DFT (r2SCAN) predicts that CaAl2Si2-type As2BaMg2 has a cell volume V of 135.2 Å³ and a number of formula units Z of 1.

DFT (r2SCAN) gives Co2HfAl [Fm-3m] a unit-cell volume of 219.2 Å³ and a number of atoms in the cell of 16.